{"formula": "Ni4PtSn", "sg": "P6/mmm", "xc": "r²SCAN", "ε_1 at 633 nm": -7.0, "imaginary part of the dielectric function at 633 nm": 21}